{"compound": "Ca₂PCl", "space_group": "R3̄m", "method": "PBEsol", "cell volume per atom [Å^3/atom]": 24.6}